Computed values

DFT-r2SCAN predicts that trigonal BeNi3Pt8 [P-3m1] has a unit cell volume of 167.2 Å³ and a number of formula units Z of 1.
DFT-r2SCAN gives trigonal C6Si5Ta [P3m1] a unit cell volume (12 atoms) of 131.8 Å³.
PBE0 gives rhombohedral As3GaIn4P2 [R3m] a unit cell volume (hexagonal axes, 30 atoms) of 785.4 Å³.
DFT-r2SCAN gives MgPd2Si [Pnma] a unit cell volume of 250.1 Å³, a number of atoms in the cell of 16 and a volume per atom of 15.63 Å³.